We ran PBEsol on HSE06 bands on electrons in zinc-blende BeS (F-43m) and found that its multivalley density of states effective mass (300 K) is 0.82 m_0, its effective DOS at room temperature is 1.9 ×10¹⁹ per cm³, its model-predicted Seebeck coefficient α at a doping level of 1e18 cm⁻³ and T = 300 K is -420 μV/K, its highest model-predicted power factor (PF) at room temperature is 49 μW/(cm K²), its optical permittivity ε_opt is 4.80 and its static dielectric constant ε0 is 6.8.